Q: What does DFT (r2SCAN) give for C1 Co1 Ge2 Ta3 in Fd-3m?
A: The energy above competing phases is 84 meV/atom and the states at Fermi level is 0.46 per eV per atom.

Task: estimate the DFT (r2SCAN) result for Cu5 Si3 in P21/m.
Answer: energy above competing phases 51 meV/atom

Task: estimate the r2SCAN+rVV10 result for TlSnP in P63mc (remark: with spin-orbit coupling).
Answer: energy above competing phases 34 meV/atom

Task: estimate the rev-vdW-DF2 result for HgZrS2 in R-3m (remark: with spin-orbit coupling).
Answer: energy above competing phases 33 meV/atom

Task: estimate the DFT (r2SCAN) result for Ga2 Ni5 Zn3 in C2/m.
Answer: energy above competing phases 3 meV/atom and states at Fermi level 0.42 per eV per atom

Q: What does r2SCAN+rVV10 give for Ba1 Bi4 Li2 O12 in C2/m?
A: The energy above competing phases is 21 meV/atom.

Q: What does DFT (r2SCAN) give for Bi16 Ni1 O48 Y15 in P1 (remark: with spin-orbit coupling)?
A: The energy above competing phases is 96 meV/atom.